LaCoIrP2 (space group I-4m2) was studied in r²SCAN, where its magnitude of the Co spin magnetic moment with spin-orbit coupling equals 0.59 μ_B.